Calculated properties

Formula & Method & Conduction-band offset (top layer minus the bottom layer) [eV] \\
\hline
ZrSeS/hafnium diselenide heterobilayer & r2SCAN+rVV10 with HSE06 band edges & -0.113 \\
HfSSe on SnS2 & r2SCAN+rVV10 with HSE06 band edges & 0.134 \\